When LiMnVO$_{4}$ (Cmcm) is calculated with Boltzmann equation in the hybrid HSE06, the share of the lattice thermal conductivity that is tunnelling between modes at 300 K by the Boltzmann equation in HSE06 is 8.89 % and the mean width of the phonons, as a share of their frequency, at 300 K by the Boltzmann equation in HSE06 is 5.36 %.
We ran Boltzmann equation in the hybrid HSE06 on PdCrF$_{6}$ (P$\bar{1}$) and found that its share of the lattice thermal conductivity that is tunnelling between modes at 300 K by the Boltzmann equation in HSE06 is 3.54 % and its mean width of the phonons, as a share of their frequency, in HSE06 at 300 K is 2.4 %.
When BaZnOS (Cmcm) is calculated with Boltzmann equation in the hybrid HSE06, the share of the lattice thermal conductivity that is tunnelling between modes at 300 K by the Boltzmann equation in HSE06 is 8.76 %, the ratio of the best direction's lattice thermal conductivity to the worst's at 300 K by the Boltzmann equation in HSE06 is 1.74, the lattice thermal conductivity in HSE06 at 300 K in the worst direction is 1.81 W/(m K), the mean width of the phonons, as a share of their frequency, at 300 K by the Boltzmann equation in HSE06 is 4.12 % and the mean lattice thermal conductivity at 300 K by the Boltzmann equation in HSE06 is 2.43 W/(m K).
When Y$_{2}$Cu$_{2}$Se (R$\bar{3}$m) is calculated with Boltzmann equation in the hybrid HSE06, the share of the lattice thermal conductivity that is tunnelling between modes at 300 K by the Boltzmann equation in HSE06 is 5.11 % and the mean width of the phonons, as a share of their frequency, at 300 K by the Boltzmann equation in HSE06 is 2.10 %.
We ran Boltzmann equation in the hybrid HSE06 on Pt2Ga2O7 (P2/m) and found that its share of the lattice thermal conductivity that is tunnelling between modes at 300 K by the Boltzmann equation in HSE06 is 5.06 %, its ratio of the lattice thermal conductivity in HSE06 at 300 K in the best direction to that in the worst is 4, its lattice thermal conductivity in HSE06 at 300 K in the worst direction is 5.34 W/(m K), its mean width of the phonons, as a share of their frequency, in HSE06 at 300 K is 1.3 % and its mean lattice thermal conductivity at 300 K by the Boltzmann equation in HSE06 is 11.18 W/(m K).